With r²SCAN, we obtain for Ba3NiO9Sb2 (space group P-3m1, #164) a net magnetic moment of 0.00 μB per formula unit.